HSE06 gives hexagonal gallium nitride (11-20) grown on cubic carbon(100) (remark: this method missed its lab check) a conduction band step from C to GaN of -3.64 eV. As measured, C on GaN has a Schottky barrier for electrons of 1.24 eV (graphene contact).